Simulation summary

Calculations on Nb₂Zr (P-3m1) with r2SCAN meta-GGA yield a D_calc of 7.85 g/cc, an energy relative to competing phases of 71 meV per atom, an E_coh of 6.09 eV/atom and a N(EF) of 1.23 per eV per atom. With r2SCAN meta-GGA, we obtain for CuNiBa₂N (P4/mmm) an optical dielectric constant (real part, 633 nm) of 0.69 and an ε2 at 633 nm of 9.2. With r2SCAN meta-GGA, we obtain for Mn₃CuNaSe₄ (P-43m) a calculated band-gap energy of 2.1 eV. With r2SCAN meta-GGA, we obtain for Ba2PdPtZn6 (Fm-3m) a Ba 5d contribution to N(EF) in states per eV per Ba atom of 1.20, a Pd 4d contribution to N(EF) in states per eV per Pd atom of 0.12, a Pt 5d contribution to N(EF) in states per eV per Pt atom of 0.16 and a Zn 3d contribution to N(EF) in states per eV per Zn atom of 0.005.